{"formula": "Cd₂Ge", "sg": "Fm3̄m", "xc": "WC", "cell volume (12 atoms) [Å³]": 272.6}
{"formula": "Ba₂GeTe₂Se₂", "sg": "Pnma", "xc": "r2SCAN+rVV10", "unit-cell volume (28 atoms) [Å³]": 974.7}